{"formula": "LiN7P4", "sg": "No. 31", "xc": "r²SCAN", "P 3p electron count per atom (filled states)": 1.5, "centroid of the occupied P 3p PDOS (E_VBM = 0) [eV]": -7.00, "N 2p electron count per atom (filled states)": 4.3, "centroid of the occupied N 2p PDOS (E_VBM = 0) [eV]": -3.74}
{"formula": "barylite-1O (BaBe2O7Si2)", "xc": "r²SCAN", "Δa/a (%) per 1% ΔV/V": 0.37, "percentage b-axis strain at 1% volumetric strain": 0.29, "percent change in lattice parameter c per 1% change in volume": 0.34}